According to HSE06+BSE, trigonal SrNiSeO6 (space group P312) (external pressure of 4 GPa) has an EX (lowest bright state) of 2.281 eV.
At the HSE06+BSE level, cubic Cs2NaCoC6N6 (space group Fm-3m) (+3.6% biaxial strain parallel to (001)) shows an EX (lowest bright state) of 5.552 eV and a refractive index n at 589 nm with electron-hole interaction of 1.608.
At the G0W0+BSE level, trigonal RbPtO6I (space group P312) (lattice fixed to that of KPtO6I) shows an EX (lowest bright state) of 3.428 eV.
At the HSE06+BSE level, tetragonal C2ZnN2 (space group I-42d) (external pressure of 8 GPa) (remark: doubtful: the result may have an error that comes from the set-up or the analysis) shows an EX (lowest bright state) of 5.267 eV.
At the HSE06+BSE level, Na2LiRhH6 (space group P-3m1) (+1.6% biaxial strain in the (0001) plane, other dimensions held) shows an EX (lowest bright state) of 3.671 eV and a refractive index n at 589 nm with electron-hole interaction of 2.049.
According to HSE06+BSE, trigonal KZnCoH6 (space group P312) (lattice fixed to that of RbZnCoH6) has an EX (lowest bright state) of 2.723 eV.